With r²SCAN+rVV10 and r²SCAN, we obtain for orthorhombic BaErAgSe3 (Cmcm, orthorhombic) a mean LO phonon frequency ω_LO of 21 meV.

With r2SCAN, we obtain for cubic MnPt6In (Fm-3m, cubic) an average partial charge on manganese by Bader partitioning of 1.13 e, an average partial charge on platinum by Bader partitioning of -0.38 e and an average partial charge on indium by Bader partitioning of 1.16 e.

With HSE06, we obtain for Co2PaO4 (Imma) a calculated electronic band gap of 1.47 eV.

With r²SCAN+rVV10, we obtain for Pm-3m Sc3InN(111) on R3m Sb2TeSe2(0001) (remark: this method failed a lab check: work of separation) an ideal work of separation (W_sep) of 1.62 J/m2.

With r²SCAN+rVV10, we obtain for a small hole polaron in tetragonal MgHgSn2P4 (I-4, tetragonal) (remark: no self-trapped carrier was found) a self-trapping energy E_ST of 0.00 eV.

Calculations on Rb2MgBe2Se4 (C2/m) with r2SCAN yield a closest Be–Se contact distance of 2.20 Å, a closest Mg–Se contact distance of 2.68 Å and a closest Rb–Se contact distance of 3.42 Å.

With r2SCAN, we obtain for rhombohedral Na3Ir(NO2)6 (R-3m, rhombohedral) an electric field gradient V_zz at N of -6.54 ×10²¹ V/m², an absolute value of eQV_zz/h at the nitrogen nucleus of 3.23 MHz and a highest ν_NQR(N) of 2.59 MHz.

Calculations on orthorhombic In2Se3 (Imm2, orthorhombic) with HSE06 + spin-orbit coupling yield a Seebeck coefficient S (undoped, DOS scattering, 600 K) of -930 uV/K and a Seebeck coefficient S (undoped, DOS scattering, 900 K) of -616 uV/K.

Calculations on Ag4MgF6 (P4/mnc) with r2SCAN yield a closest Mg–F contact distance of 1.95 Å and a closest Ag–F contact distance of 2.45 Å.

Calculations on AsOF3 (P1) with r²SCAN and r²SCAN+rVV10 (remark: signs depend on the cell's orientation) yield an ionic Pockels tensor component r11^ion of -0.84 pm/V, an ionic Pockels tensor component r22^ion of 1.14 pm/V, an ionic Pockels tensor component r51^ion of -0.90 pm/V, an ionic Pockels tensor component r33^ion of 1.10 pm/V, an ionic Pockels tensor component r31^ion of 0.43 pm/V and an ionic Pockels tensor component r13^ion of -0.59 pm/V.

Calculations on monoclinic Na2CuSbS3 (P2_1/c, monoclinic) with r2SCAN yield an electric field gradient V_zz at Cu of 7.24 ×10²¹ V/m², an EFG asymmetry parameter η at the Cu site of 0.60, an absolute value of eQV_zz/h at the copper nucleus of 38.5 MHz, a highest ν_NQR(Cu) of 20.4 MHz, an electric field gradient V_zz at Sb of -25.3 ×10²¹ V/m² and an EFG asymmetry parameter η at the Sb site of 0.17.

Calculations on the (001) surface of C8H12Cu2O8P2 (P21/c) (ending in H (out of H2P) over H (out of HO), HO, half a plane of C, O (out of HO), HP (out of H2P) and CH) with r²SCAN+rVV10 yield an energy of filled surface states above the top of the valence band of 0.33 eV, an empty surface state depth below E_C of 0.33 eV and a mean tensile surface stress (τ_11 + τ_22)/2 of 0.3 N/m.

With r2SCAN, we obtain for hexagonal Sc3Ag3Ge2Si (P-62m, hexagonal) a solar absorptance at zero transmittance of 49 %, a luminous transmittance of a 10 nm thick film of 23 %, a width of the energy range where the principal components of Re ε differ in sign of 0.00 eV and an average interband contribution to Im(ε) in the 800–2500 nm range of 24.

Calculations on tetragonal Mg4VO5 (I4/m, tetragonal) with r²SCAN+U+rVV10 yield a ΔE_f of -2.86 eV per atom.

Calculations on p-type conduction in triclinic Li3VO4·8H2O (P1, triclinic) with r²SCAN + spin-orbit coupling (remark: The holes are so heavy that they may hop rather than move in bands, which the calculation assumes) yield a Seebeck coefficient at 300 K and a carrier concentration of 1e+18 cm⁻³ of 788 uV/K, a Seebeck coefficient at 300 K and a carrier concentration of 1e+19 cm⁻³ of 590 uV/K, a Seebeck coefficient at 300 K and a carrier concentration of 1e+20 cm⁻³ of 392 uV/K and a Seebeck coefficient at 300 K and a carrier concentration of 1e+21 cm⁻³ of 196 uV/K.

Calculations on anorthite (CaAl2Si2O8) (P-1, triclinic) with r2SCAN yield an average partial charge on calcium by Bader partitioning of 1.67 e, an average partial charge on aluminum by Bader partitioning of 2.58 e, an average partial charge on silicon by Bader partitioning of 3.33 e and an average partial charge on oxygen by Bader partitioning of -1.69 e.

With PBEsol, we obtain for the (110) cubic LaAuSn surface (F-43m, cubic) (7.3 Å film) a calculated electronic band gap of 0.00 eV.

Calculations on monoclinic HfPdAu4 (C2/m, monoclinic) with r2SCAN yield a PDOS(E_F) of hafnium 5d orbitals per eV per atom of Hf of 0.71, a PDOS(E_F) of palladium 4d orbitals per eV per atom of Pd of 0.24 and a PDOS(E_F) of gold 5d orbitals per eV per atom of Au of 0.061.

With r2SCAN, we obtain for orthorhombic TaMnB2 (Pnma, orthorhombic) a net magnetization of 0.00 μB/atom.

With r²SCAN+U+rVV10, we obtain for triclinic TlSrFe2Br8 (P1, triclinic) a distance to the convex hull of 85 meV/atom, a theoretical density of 4.30 g cm⁻³ and a ΔE_f with SOC of -1.104 eV per atom.

With HSE06 + spin-orbit coupling, we obtain for HgGeSe (P3m1) a Seebeck coefficient α at 300 K without doping of -53 uV/K, a Seebeck coefficient α at 600 K without doping of -49 uV/K and a Seebeck coefficient α at 900 K without doping of -52 uV/K.

With r²SCAN+rVV10, we obtain for monoclinic Ba2GaSbAs (P2_1/m, monoclinic) an average Bader volume of Ba of 30.6 Å³, an average Bader volume of Ga of 24.4 Å³, an average Bader volume of Sb of 49.1 Å³ and an average Bader volume of As of 37.6 Å³.

With r²SCAN+rVV10 with HSE06 band edges, we obtain for a Te vacancy in sulvanite-type Cu3VTe4 (in the growth that favours it most) a defect formation energy ΔH_D,q (q = +1, E_F = E_V) of 2.38 eV and a defect formation energy ΔH_D,q (q = 0, E_F = E_V) of 3.02 eV.

Calculations on trigonal Rb3Li2RhF9 (P-3m1, trigonal) with HSE06 yield a calculated electronic band gap of 2.27 eV.

Calculations on amorphous Al20.7Si19.9O36.2N23.1 with a learned potential yield a mass per unit volume of 2.829 g cm⁻³, a total atom concentration of 84.244 atoms/nm³ and a coordination number averaged over all cations of 4.140.

Experiment gives CrPt3 (Pm-3m) an ordered moment of 2.22 μB (for Cr, 300 K, ordered alloy) and an ordered moment of 0.27 μB (Cu3Au (L1_2) type, for Pt, 298 K, antiparallel to Cr moment, neutron diffraction). Calculations on L12 CrPt3 with PBE yield a Cr spin moment of 2.75 Bohr magnetons and a Pt spin moment of 0.05 Bohr magnetons.

Calculations on Al diffusing interstitially in tetragonal SrTiO3 (I4/mcm, tetragonal) (q=+3) with r2SCAN yield a ΔE_m for 3D migration of 0.42 eV.

Calculations on tetragonal ZrNbN (P4/nmm, tetragonal) (spin-orbit: if heavy) with r²SCAN with the coupling to phonons yield a Sommerfeld constant from r2SCAN with any spin-orbit coupling correction included of 8.26 mJ/(mol K²).

With r²SCAN+rVV10 with HSE06 band edges, we obtain for the YSb(100)/RbO(001) interface (remark: this method failed a lab check: a barrier's change between two metals on one substrate) an n-type Schottky barrier of 2.66 eV and a p-type Schottky barrier of 0.838 eV.

Calculations on amorphous Hf45Al26Zr22Ti7 oxide with r²SCAN+rVV10 (remark: a learned potential made the glass) yield a mass per unit volume of 6.94 g cm⁻³.

With r²SCAN+rVV10, we obtain for Ba2AuZnN (P21/m) an ε_2^inter(0.5 eV) of 29, an ε_2^inter(0.75 eV) of 19, an ε_2^inter(1 eV) of 9.1, an ε_2^inter(1.25 eV) of 7.2, an ε_2^inter(1.5 eV) of 6.5 and an ε_2^inter(2 eV) of 5.5.

Calculations on tetragonal Hf2FePt (P4/mmm, tetragonal) with r2SCAN yield an EFG asymmetry parameter η at the Hf site of 0.00, an electric field gradient V_zz at Fe of 1.65 ×10²¹ V/m² and an EFG asymmetry parameter η at the Fe site of 0.00.